Simulation summary

We ran DFT (PBEsol) on NbN (I4_1md, No. 109) and found that its lowest zone-centre optic mode frequency (negative when imaginary) is 223.0 1/cm, its average linear thermal expansion coefficient at 300 K is 4.227 ppm/°C, its basal-plane linear expansion coefficient α_⊥ at 300 K is 4.242 ppm/°C, its linear thermal expansion coefficient parallel to the c axis at 300 K is 4.197 ppm/°C, its thermodynamic Grüneisen parameter γ_th at 300 K is 1.513 and its constant-pressure heat capacity (Cp) at 300 K is 36.62 J/(mol K). When NbN (cubic, Fm-3m) is measured, the linear thermal expansion coefficient is 10.1 10⁻⁶/K (293 to 1273 K). When NbN (fcc, Fm-3m) is measured, the linear thermal expansion coefficient is 10.1 10⁻⁶/K. When NbN (phase not stated) is measured, the heat capacity is 10.41 cal/(mol K) (293 K). We ran PET-OMAD-S (machine-learned potential) on HfCo2Si2 (I4/mmm, No. 139) and found that its average linear thermal expansion coefficient at 300 K is 8.295 ppm/°C, its thermodynamic Grüneisen parameter γ_th at 300 K is 1.728, its constant-pressure heat capacity (Cp) at 300 K is 107.50 J/(mol K) and its 298.15 K entropy is 120.45 J/(mol K). When O3-NaCoO2 (R-3m) is calculated with a learned potential, harmonic, on a structure that the potential relaxed and DFT didn't, the edge ratio ν_high/ν_low of the lowest-lying vibrational band gap predicted by an ML potential (1 for a gapless spectrum) is 1.07, the zero-point energy from a machine-learned potential is 75.9 meV/atom and the vibrational entropy at 298 K from a machine-learning potential is 57.2 J/(mol K). We ran PBEsol, quasi-harmonic to first order, at constant pressure, with the electrons' part, if any on Ca5Ga3 (I4/mcm, No. 140) and found that its constant-pressure heat capacity at 300 K calculated with PBEsol is 201.6 J/(mol K). We ran PET-OMAD-S (machine-learned potential) on Cu3Pt (Pm-3m, No. 221) and found that its average linear thermal expansion coefficient at 300 K is 13.68 ppm/°C, its thermodynamic Grüneisen parameter γ_th at 300 K is 2.370, its constant-pressure heat capacity (Cp) at 300 K is 97.64 J/(mol K) and its 298.15 K entropy is 139.68 J/(mol K). When SiC (P3m1, No. 156) is calculated with PET-OMAD-S (machine-learned potential), the 298.15 K entropy is 16.812 J/(mol K). Experiment gives SiC (phase not stated) a standard entropy of 16.6 J/(mol K) (298 K). We ran r2SCAN, harmonic on La3Al (Pm-3m) and found that its upper edge divided by lower edge of the lowest-frequency gap in the r2SCAN phonon spectrum (set to 1 without a gap) is 1.38, its ZPVE (r²SCAN) is 16.0 meV/atom, its DFT (r2SCAN) vibrational entropy at T = 298 K is 206.0 J/(mol K) and its harmonic heat capacity C_V at 298 K (r2SCAN) is 98.0 J/(mol K). We ran DFT (PBEsol) on ordered Mo0.5W0.5C (P-3m1, No. 164) and found that its 298.15 K entropy is 34.68 J/(mol K). When BaTb2MgO5 (Pnma, No. 62) is calculated with r2SCAN, quasi-harmonic to first order, at constant pressure, with the electrons' part, if any, the r2SCAN isobaric heat capacity at 300 K is 188.1 J/(mol K). We ran a learned potential, harmonic, at constant volume, on a structure that the potential relaxed and DFT didn't on YNi2Ir3 (P6/mmm) (element: Y) and found that its harmonic heat capacity at 298 K by a learned potential is 141.6 J/(mol K). When NiB (Pnma) is calculated with DFT (PBEsol), the lowest zone-centre optic mode frequency (negative when imaginary) is 179.4 1/cm, the average linear thermal expansion coefficient at 300 K is 8.702 ppm/°C, the thermodynamic Grüneisen parameter γ_th at 300 K is 1.838, the constant-pressure heat capacity (Cp) at 300 K is 38.16 J/(mol K) and the 298.15 K entropy is 34.98 J/(mol K). When NiB (Cmcm) is measured, the heat capacity is 34.63 J/(mol K) (298.15 K) and the standard entropy is 30.13 J/(mol K) (298.15 K). When GeSb2O5 (P21/c) is calculated with a learned potential, harmonic, on a structure that the potential relaxed and DFT didn't, the edge ratio ν_high/ν_low of the lowest-lying vibrational band gap predicted by an ML potential (1 for a gapless spectrum) is 1.12, the zero-point energy from a machine-learned potential is 68.3 meV/atom and the vibrational entropy at 298 K from a machine-learning potential is 172.8 J/(mol K).